SrIrAl4Si2 [P4/mmm], on the lattice of CaIrAl4Si2 / PBEsol / ρ(300 K): 26.7 μΩ-cm